Calculated properties

We ran r2SCAN+U+rVV10 on NiMn3O8 in R-3m, no. 166 and found that its single-crystal elastic constant C11 is 374 GPa, its single-crystal elastic constant C12 is 71.5 GPa, its single-crystal elastic constant C13 is 22.9 GPa, its single-crystal elastic constant C33 is 49.4 GPa, its single-crystal elastic constant C44 is 13.4 GPa and its single-crystal elastic constant C14 is 3.6 GPa. We ran r²SCAN on V3CoN in Cmcm and found that its single-crystal elastic constant C11 is 359 GPa, its single-crystal elastic constant C12 is 188 GPa, its single-crystal elastic constant C13 is 157 GPa, its single-crystal elastic constant C22 is 330 GPa, its single-crystal elastic constant C23 is 159 GPa and its single-crystal elastic constant C33 is 460 GPa. We ran r²SCAN on Sr3Cu2Si2 in C2/m, no. 12 and found that its single-crystal elastic constant C46 is -2.4 GPa. When La2HfIn9 in P4/mmm is calculated with r²SCAN, the single-crystal elastic constant C11 is 98.2 GPa, the single-crystal elastic constant C12 is 42.9 GPa, the single-crystal elastic constant C13 is 43.6 GPa, the single-crystal elastic constant C33 is 95.7 GPa, the single-crystal elastic constant C44 is 32.1 GPa and the single-crystal elastic constant C66 is 28.5 GPa. We ran r²SCAN on V4C2SbS in P-6m2, no. 187 and found that its single-crystal elastic constant C11 is 264 GPa, its single-crystal elastic constant C12 is 114 GPa, its single-crystal elastic constant C13 is 81.1 GPa, its single-crystal elastic constant C33 is 275 GPa and its single-crystal elastic constant C44 is 61.3 GPa. We ran r²SCAN on BaCaAu4In2 in R-3m and found that its single-crystal elastic constant C11 is 106 GPa, its single-crystal elastic constant C12 is 57.6 GPa, its single-crystal elastic constant C13 is 38.7 GPa, its single-crystal elastic constant C33 is 43.2 GPa, its single-crystal elastic constant C44 is 20.5 GPa and its single-crystal elastic constant C14 is -5.2 GPa. When CaNiCuP2 in I-4m2, no. 119 is calculated with r²SCAN, the single-crystal elastic constant C11 is 219 GPa, the single-crystal elastic constant C12 is 50.6 GPa, the single-crystal elastic constant C13 is 73.8 GPa, the single-crystal elastic constant C33 is 215 GPa, the single-crystal elastic constant C44 is 92.2 GPa and the single-crystal elastic constant C66 is 46.7 GPa. We ran r²SCAN on AgCuAl2S4 in I-42m, no. 121 and found that its single-crystal elastic constant C11 is 106 GPa, its single-crystal elastic constant C12 is 73.2 GPa, its single-crystal elastic constant C13 is 66.6 GPa, its single-crystal elastic constant C33 is 102 GPa, its single-crystal elastic constant C44 is 34.8 GPa and its single-crystal elastic constant C66 is 44.9 GPa. When NiPdZn2 in P4/mmm, no. 123 is calculated with r²SCAN, the single-crystal elastic constant C11 is 241 GPa, the single-crystal elastic constant C12 is 111 GPa, the single-crystal elastic constant C13 is 152 GPa, the single-crystal elastic constant C33 is 180 GPa, the single-crystal elastic constant C44 is 101 GPa and the single-crystal elastic constant C66 is 73.3 GPa. We ran r2SCAN+U on Mg14CoAlO16 in Pmmm and found that its single-crystal elastic constant C11 is 310 GPa, its single-crystal elastic constant C12 is 101 GPa, its single-crystal elastic constant C13 is 97.8 GPa, its single-crystal elastic constant C22 is 307 GPa, its single-crystal elastic constant C23 is 96.9 GPa and its single-crystal elastic constant C33 is 312 GPa. We ran r²SCAN on DyGa2 in P6/mmm and found that its single-crystal elastic constant C11 is 200 GPa, its single-crystal elastic constant C12 is 62.1 GPa, its single-crystal elastic constant C13 is 33.1 GPa, its single-crystal elastic constant C33 is 126 GPa and its single-crystal elastic constant C44 is 60.1 GPa. We ran r²SCAN on Sm3ReO7 in Amm2 and found that its single-crystal elastic constant C44 is 77.1 GPa, its single-crystal elastic constant C55 is 55.5 GPa and its single-crystal elastic constant C66 is 86.0 GPa.